First-principles data

formula, symmetry, theory, total magnetic moment [μB per formula unit]
monoclinic Cm(NO3)(SO4)·3H2O, "P21/m, No. 11", r2SCAN+rVV10, 0.00
tetragonal SrAlCmO4, "I4mm, No. 107", r2SCAN, 0.00